Computed values

At the HSE06+D3 level, a two-dimensional structure of HfS2 (hafnium sulfide) (R-3m, No. 166) (4-layer) shows a cleavage energy of 0.3 J/m2.

According to r2SCAN+U, Bi3V16O32 (bismuth vanadium oxide) (P1, No. 1) has an electron density of states mass of 3.3 m_e, an effective density of conduction states at 300 K of 1.5e+20 per cm³, a distance to the next conduction band of its spin of 0.07 eV, a distance to the conduction bottom of the other spin of 0.16 eV, a hole mass of 15 m_e and a hole density of states mass of 8.5 m_e.

According to r2SCAN + spin-orbit coupling, p-type conduction in Ag2CuVTe4 (silver copper vanadium telluride) (P-42m, No. 111) (remark: The undoped crystal's own electrons and holes change the coefficient by 10 μV/K or more up to 10¹⁸ per cm³ at 600 K and up to 10¹⁹ at 900 K, and the second set's often at heavier doping and lower temperature too. Those values hang on the gap, and on giving electrons and holes the same relaxation time. r2SCAN usually makes a gap too narrow) has a Seebeck coefficient at 900 K (doping 1e+18 per cm³) of 288 μV/K, a Seebeck coefficient at 900 K (doping 1e+19 per cm³) of 322 μV/K, a Seebeck coefficient at 900 K (doping 1e+20 per cm³) of 256 μV/K and a Seebeck coefficient at 900 K (doping 1e+21 per cm³) of 104 μV/K.

At the mBEEF level, EuZnGe (P63/mmc) shows a density of states within about 0.4 eV of the Fermi level of 1.791 states/eV per atom, a spin polarisation near the Fermi level of 96.25 % and a largest spin moment on one atom of 6.680 μB.

At the r²SCAN level, keutschite (Cu2AgAsS4) (temp. 300 K) shows a lattice thermal conductivity of 1.2 W/(m K), an isotopically pure lattice thermal conductivity of 1.2 W/(m K), a lattice thermal conductivity in 100 nm grains of 0.91 W/(m K), a lattice thermal diffusivity of 0.61 mm²/s, an isochoric heat capacity of 1.96 MJ/(m³ K) and a heat capacity weighted anharmonic linewidth percent of frequency of 4.3.

At the PET-OMat-S (machine-learned potential) level, Sn3Zn6In2Sr4Ge5 (Fmm2, No. 42) (ε_biax = +0.75% in the (001) plane) shows a volume of 24 Å³/atom.

At the r²SCAN level, CaLu2S4 (calcium lutetium sulfide) (Pnma, No. 62) shows a bulk over shear modulus of 1.83, a longitudinal sound speed of 4.74 km/s, a transverse sound speed of 2.67 km/s, a mean sound speed of 2.97 km/s, a Debye temperature of 312 K and a minimum lattice thermal conductivity of 0.70 W/(m K).

According to HSE06, the Nb-Ir compound NbIr (P4/mmm, No. 123) (+1.6% (110) biaxial strain, out-of-plane dimension fixed) has a lowest optical phonon at the zone centre (negative if imaginary) of 135.9 cm⁻¹.

According to r2SCAN+U, CrTiF5 (chromium titanium fluoride) (C2/m, No. 12) has a theoretical least direct gap of 2.07 eV.

According to r²SCAN, Sr2Pt7ZnP3 (I-4m2) has a colour CIELAB (L*) of 77, a colour CIELAB (a*) of 3, a colour CIELAB (b*) of 4 and a colour CIELAB (C*) of 5.

According to r²SCAN, ReTeS (F-43m, No. 216) (temp. 300 K) has a frequency below which heat is carried (50%) of 50 cm-1 and a frequency below which heat is carried (90%) of 96 cm-1.

According to r²SCAN, BaCu4Sb2 (barium copper antimonide) (R-3m, No. 166) has a plasma frequency of 3.43 eV, a rms Fermi velocity of 5.05 ×10⁵ m/s, a resistivity times mean free path of 23.4 ×10⁻¹⁶ Ω m², a lowest plasma frequency of 2.94 eV, a highest plasma frequency of 3.65 eV and a resistivity times mean free path along best axis of 20.5 ×10⁻¹⁶ Ω m².